Computed values

tetragonal MgSe4SnZn (I-4) was studied in r2SCAN+rVV10, where its elastic shear modulus equals 19.5 GPa, its elastic modulus (E) equals 49.7 GPa, its Poisson ratio (ν) equals 0.28, its crystal density equals 4.72 g/cm3, its bulk modulus equals 37.1 GPa and its universal anisotropy factor AU equals 1.2.
Within r2SCAN meta-GGA, Ti4ZnC2 (Cmcm) is found to have an elastic shear modulus of 112 GPa, an elastic modulus (E) of 278 GPa, a Poisson ratio (ν) of 0.23, a crystal density of 5.15 g/cm3, a bulk modulus of 174 GPa and a universal anisotropy factor AU of 0.30.